Simulation summary

Ba2Y2O5 [No. 12], Ca replacing Y by r2SCAN, against HSE06's band edges → defect's deepest level, from the nearer band edge 0.99 eV, dopant acceptor level above the valence-band top 0.99 eV
chalcopyrite-type ZGP, Li replacing Zn by a hydrogen-like model (on r2SCAN's band mass) (remark: a hydrogen-like estimate) → defect's deepest level, from the nearer band edge 0.03 eV, defect's acceptor level, above the valence-band top 0.03 eV